compound & space group & case & theory & remark & result \\
\hline
YMgCrS$_{4}$ & Imma, No. 74 & - & r2SCAN shifted to the HSE06 gap & - & computed absorption onset energy minus bandgap 0.24 eV; direct absorption onset at α = 10 μm⁻¹ 2.96 eV; α$_{dir}$(589 nm) 0.00 per μm; maximum theoretical PV efficiency for a 0.5-micrometer-thick absorber (direct absorption only) 9.4 % \\
Sb$_{2}$AsSe & Cm, No. 8 & - & r2SCAN+rVV10 & - & electronic density of states N(E$_{F}$) with SO coupling 0.32 per eV per atom \\
rubidium tetrabromoaurate(III) & P2$_{1}$/c, No. 14 & bromine self-interstitial (Br$_{i}$) & r2SCAN+rVV10 with HSE06 band edges & - & (+/0) defect level above the top of the valence band 1.10 eV; (+/0) defect level below the bottom of the conduction band 1.34 eV; (0/-) defect level above the top of the valence band 1.76 eV; (0/-) defect level below the bottom of the conduction band 0.67 eV \\
NaMg$_{2}$(SeO$_{3}$)$_{2}$(OH) & Pnma, No. 62 & - & HSE & - & computed E$_{g}$^dir 6.03 eV; computed E$_{g}$ (with SOC) 6.02 eV \\
bismuth zinc titanate & Cm, No. 8 & - & r2SCAN+rVV10 & - & modulus of elasticity in shear 38 GPa; modulus of elasticity 97 GPa \\
Ca$_{3}$Y$_{3}$MnSe$_{8}$ & R$\bar{3}$m, No. 166 & - & r2SCAN+rVV10 & - & electric field gradient V$_{zz}$ at Ca 0.66 ×10²¹ V/m²; electric field gradient asymmetry η at the calcium nucleus 0.68; absolute value of eQV_zz/h at the calcium nucleus 0.654 MHz; maximum calcium nuclear quadrupole resonance (NQR) frequency 0.133 MHz; electric field gradient V$_{zz}$ at Y 2.42 ×10²¹ V/m²; electric field gradient asymmetry η at the yttrium nucleus 0.39 \\
Si$_{0.625}$Ge$_{0.3125}$Sn$_{0.0625}$/Si$_{0.75}$Ge$_{0.125}$Sn$_{0.125}$ interface, (001) orientation, at the in-plane lattice constant of Ge & - & - & HSE06 + SOC & - & conduction band offset ΔE$_{c}$ (positive if lower in Si$_{0.625}$Ge$_{0.3125}$Sn$_{0.0625}$) -0.021 eV; valence band offset ΔE$_{v}$ (positive if lower in Si$_{0.75}$Ge$_{0.125}$Sn$_{0.125}$) 0.015 eV; computed band gap E$_{g}$ of Si$_{0.625}$Ge$_{0.3125}$Sn$_{0.0625}$ 0.690 eV; computed band gap E$_{g}$ of Si$_{0.75}$Ge$_{0.125}$Sn$_{0.125}$ 0.684 eV \\
BaAg2Te2 & Pnma & neutral Ba vacancy, Ba-rich & r2SCAN+rVV10 & - & formation energy without structural relaxation 5.27 eV; change in total magnetic moment 0.0 μ_B \\
Sc$_{4}$Co$_{2}$Ag & R$\bar{3}$m, No. 166 & - & r²SCAN & - & electric field gradient V$_{zz}$ at Co 1.25 ×10²¹ V/m²; electric field gradient asymmetry η at the cobalt nucleus 0.08; absolute value of eQV_zz/h at the cobalt nucleus 12.7 MHz; maximum cobalt nuclear quadrupole resonance (NQR) frequency 2.71 MHz; electric field gradient V$_{zz}$ at Ag -0.49 ×10²¹ V/m²; electric field gradient asymmetry η at the silver nucleus 0.34 \\
W$_{2}$CrSe$_{4}$Te$_{2}$ & P3m1, No. 156 & - & PBEsol+DMFT & - & maximum long-time d-shell magnetic moment in the paramagnetic phase 0.194 μ_B; largest instantaneous d-shell magnetic moment 2.136 μ_B \\
La$_{2}$CuGeN & P2$_{1}$/m, No. 11 & - & r²SCAN & - & unscreened plasma energy of the conduction electrons 2.06 eV; minimum Drude plasma frequency over polarization directions 1.28 eV; first (lowest) plasmon energy 12.96 eV; solar energy absorption of an opaque layer 59 %; luminous transmittance of a 10 nm thick film 42 %; hyperbolic window width 0.00 eV \\
ordered NiSe$_{1.5}$S$_{0.5}$ & C2/m, No. 12 & freestanding sheet, 1L & rVV10 & - & energy of cleavage 0.62 J/m2 \\
Ga2CS & I-42d & - & TASK & - & computed smallest valence-to-conduction band gap at the same k-point 2.692 eV \\
SrAg$_{6}$In$_{2}$ & P4/mmm, No. 123 & - & r²SCAN & - & hyperbolic window width 0.00 eV; ⟨ε$_{2}$^inter⟩ (800–2500 nm) 44 \\
Li2BaMo2O8 & C2/c & temperature: 300 & HSE & - & κ$_{ph}$ at room temperature along the most thermally conductive direction, from the BTE at the HSE06 level 2.14 W/(m·K); orientation-averaged phonon thermal conductivity at room temperature excluding phonon-isotope scattering (BTE with the HSE06 hybrid functional) 1.74 W/(m·K); fractional four-phonon scattering rate Γ$_{4}$/Γ$_{tot}$ of heat-carrying phonons at room temperature from the HSE06 Boltzmann transport equation (BTE) 11.8 %; phonon MFP at 50% of cumulative κ$_{L}$ at room temperature from the HSE06 Boltzmann transport equation 26.7 nm; lattice thermal conductivity along the a axis at room temperature from the Boltzmann transport equation with HSE06 1.54 W/(m·K); phononic thermal conductivity κ$_{ph}$ parallel to the crystallographic b axis at room temperature from the BTE at the HSE06 level 1.59 W/(m·K) \\
Hf$_{2}$RuPdSb$_{2}$ & I$\bar{4}$2d, No. 122 & mobile electrons & r2SCAN + SOC & The undoped crystal's own electrons and holes change the coefficient by 10 μV/K or more up to 10¹⁹ per cm³ at 900 K, and the second set's often at heavier doping and lower temperature too. Those values hang on the gap, and on giving electrons and holes the same relaxation time. HSE06 gives these bands a gap of 1.12 eV & Seebeck coefficient (1e+18 cm⁻³ doping, 600 K) -616 μV/K; Seebeck coefficient (1e+19 cm⁻³ doping, 600 K) -420 μV/K; Seebeck coefficient (1e+20 cm⁻³ doping, 600 K) -229 μV/K; Seebeck coefficient (1e+21 cm⁻³ doping, 600 K) -82 μV/K \\